DFT results

## Au2InBS4 (I-4)
PET-OMat-S (machine-learned potential) results
lowest zone-centre optic mode frequency (negative when imaginary): -31.24 cm^-1

## Hf$_3$Cu$_2$ (I4/mmm), P = 4 GPa
r2SCAN results
lowest zone-centre optic mode frequency (negative when imaginary): 87.50 cm^-1

## indium monotelluride (R3m)
PET-MAD-S 1.6+D3(BJ) (machine-learned potential) results
lowest zone-centre optic mode frequency (negative when imaginary): 33.16 cm^-1

## MgSbS$_2$Br (C2/m)
PET-OMat-S (machine-learned potential) results
lowest zone-centre optic mode frequency (negative when imaginary): 40.27 cm^-1

## CsTbS$_2$ (P6$_3$/mmc)
r2SCAN results
lowest zone-centre optic mode frequency (negative when imaginary): 36.02 cm^-1

## Ta8In (I4/mmm)
MACE-MPA-0 (machine-learned potential) results
lowest zone-centre optic mode frequency (negative when imaginary): 57.29 cm^-1

## Y$_2$C$_3$N$_6$ (C2/m), -3% (001) biaxial strain
PET-OMAD-S (machine-learned potential) results
lowest zone-centre optic mode frequency (negative when imaginary): 112.4 cm^-1

## TaMo5 (Cmmm), at 5 GPa
PBEsol results
lowest zone-centre optic mode frequency (negative when imaginary): 166.6 cm^-1

## InGa$_3$As$_2$Sb$_2$ (R3m), +1.5% (11$\bar{2}$0) biaxial strain
PBEsol results
lowest zone-centre optic mode frequency (negative when imaginary): 31.18 cm^-1

## Zr$_3$S$_2$Se$_4$ (P$\bar{3}$m1), (0001)-plane biaxial strain: +2%, cell clamped out of plane
GFN1-xTB (tight binding) results
remark: doubtful: it relaxed to a cell whose proportions differ from the given one's by over 8%
lowest zone-centre optic mode frequency (negative when imaginary): 17.70 cm^-1

## YTiN2 (R-3m), on the lattice of YHfN2
PET-OMat-S (machine-learned potential) results
lowest zone-centre optic mode frequency (negative when imaginary): 115.4 cm^-1

## CaZnPb (P6$_3$mc), P = 0.5 GPa
PBEsol results
lowest zone-centre optic mode frequency (negative when imaginary): 68.11 cm^-1

## Ca$_2$BiSbO$_6$ (R$\bar{3}$), at the lattice parameters of Ba$_2$BiSbO$_6$
r2SCAN results
lowest zone-centre optic mode frequency (negative when imaginary): 69.76 cm^-1

## MoNi5 (P-62m)
PBEsol results
lowest zone-centre optic mode frequency (negative when imaginary): 151.3 cm^-1

## Fe5Ni (P4/mmm), -1.5% uniaxial strain along [001]
r2SCAN results
remark: not the ground state
lowest zone-centre optic mode frequency (negative when imaginary): 75.62 cm^-1

## CsRb$_2$At$_3$ (P$\bar{3}$m1), -0.5% (0001) biaxial strain
r2SCAN results
lowest zone-centre optic mode frequency (negative when imaginary): 29.96 cm^-1
average electronic part of the relative permittivity: 2.898
direction-averaged n(0): 1.702
n$_e$ − n$_o$: 0.004

## CsNa2BN2 (I4/mmm)
PET-OMAD-S (machine-learned potential) results
lowest zone-centre optic mode frequency (negative when imaginary): 97.95 cm^-1
direction-averaged lattice contribution to the thermal conductivity at room temperature: 1.985 W/m-K
lattice contribution to the thermal conductivity normal to the c axis at room temperature: 2.348 W/m-K
phonon thermal conductivity along the c-axis at room temperature: 1.259 W/m-K
average lattice thermal conductivity of the isotopically pure crystal at room temperature: 1.984 W/m-K

## Na$_2$KAt$_3$ (P$\bar{3}$m1)
r2SCAN results
lowest zone-centre optic mode frequency (negative when imaginary): 32.56 cm^-1
average electronic part of the relative permittivity: 3.425
direction-averaged n(0): 1.851
n$_e$ − n$_o$: -0.001

## MgCd$_4$S$_5$ (R3m), -3.6% (11$\bar{2}$0) biaxial strain
PBEsol results
lowest zone-centre optic mode frequency (negative when imaginary): 27.08 cm^-1

## Ta2Mn3Be (R-3m)
HSE06 results
lowest zone-centre optic mode frequency (negative when imaginary): 115.2 cm^-1

## Cd$_5$Cu (P$\bar{3}$m1)
PBEsol results
lowest zone-centre optic mode frequency (negative when imaginary): 18.88 cm^-1

## Zr$_2$Ge (I4/mcm)
PET-MAD-S 1.6 (machine-learned potential) results
lowest zone-centre optic mode frequency (negative when imaginary): 110.0 cm^-1

## CaPbHf$_2$O$_6$ (Imm2), +3% (100) biaxial strain
r2SCAN results
lowest zone-centre optic mode frequency (negative when imaginary): -43.07 cm^-1
average electronic part of the relative permittivity: 4.927
direction-averaged n(0): 2.220

## Sn$_2$GePb$_5$ (Pm), (001)-plane biaxial strain: +4.5%, cell clamped out of plane
PET-OMat-S (machine-learned potential) results
lowest zone-centre optic mode frequency (negative when imaginary): 15.98 cm^-1